DFT results

Within HSE, VMnIrGa in I-4m2 is found to have a calculated E_gap of 0.00 eV.

BaPt3As in Cmcm, No. 63 was studied in r²SCAN, where its calculated E_gap equals 0.00 eV.

Within HSE, CuTl3As2Se2 in P-4m2, No. 115 (on the lattice of CuIn3As2Se2) is found to have a calculated E_gap of 0.00 eV.

As measured, CdGeP2 (chalcopyrite, I-42d) has a band gap of 1.72 eV (300 K, direct, undoped). Within GGA-PBEsol, chalcopyrite CdGeP2 in I-42d (+2.4% biaxial strain in the (110) plane, other dimensions held) is found to have a calculated E_gap of 0.53 eV.